Simulation summary

Nd(NO3)(SO4)·3H2O (P21/m) / r2SCAN+rVV10 / bulk-to-shear modulus ratio 2.03 / longitudinal sound velocity vL 4.66 km/s / transverse sound velocity 2.54 km/s / average speed of sound 2.83 km/s / Debye temp. 392 K / κL,min 1.2 W/(m K)
V6Fe4Mn3O24 (P-1), (0 1 0) facet, O (out of FeO3) termination above FeO2 (out of FeO3) and V, from the bulk band edges / r2SCAN+U / E_vac − E_CBM 5.01 eV
BiAuOSe (P4/nmm), using the AgBiOSe cell parameters / r2SCAN+D3(BJ) / wavenumber of the lowest-lying optical phonon at the Brillouin zone centre (negative if imaginary) -93.53 cm⁻¹
Cr2CAs (P63/mmc), double counting: fixed, bands: pbesol, kelvin: 600 / PBEsol+DMFT at 600 K with a fixed double counting / proportion of states on the magnetic ions at the poorer edge of the DMFT band gap, defined as 0 if the gap is absent or set by a broad band 0.00 %
Ir6NiV (Fmmm) / r²SCAN / theoretical electronic band gap Eg with SOC included 0.00 eV
W6Fe7 (R-3m) / r²SCAN / partial DOS of W 5d states at EF per eV and W atom 0.87 / partial DOS of Fe 3d states at EF per eV and Fe atom 0.80
GaCoV6 (Pm-3) / r²SCAN / elastic modulus c11 359 GPa / elastic modulus c12 127 GPa / elastic modulus c44 85.0 GPa
Ti2Ni3Al (Cmmm) / r²SCAN / average volume of titanium atoms by Bader partitioning 9.5 Å³ / average volume of nickel atoms by Bader partitioning 16.6 Å³ / average volume of aluminum atoms by Bader partitioning 8.8 Å³
AlIn3N3Sb (Pmm2) / SCAN (remark: doubtful: it includes the strain energy of another functional's geometry) / E_f -0.05 eV/atom
GeNb2O6 (Cc), electrons / HSE06 with spin–orbit coupling / thermoelectric power at 300 K and a carrier density of 1e+18 cm⁻³ -704 μV/K / thermoelectric power at 300 K and a carrier density of 1e+19 cm⁻³ -505 μV/K / thermoelectric power at 300 K and a carrier density of 1e+20 cm⁻³ -310 μV/K / thermoelectric power at 300 K and a carrier density of 1e+21 cm⁻³ -127 μV/K
Ba4OF6 (P42/nmc) / r²SCAN / modulus of rigidity (G) 21 GPa / Young's modulus E 55 GPa
Tl3Sr2UTe6 (C2/m) / r2SCAN+rVV10 / elastic modulus c44 22.4 GPa / elastic modulus c55 23.6 GPa / elastic modulus c66 16.2 GPa / elastic modulus c15 -8.9 GPa / elastic modulus c25 9.7 GPa / elastic modulus c35 0.4 GPa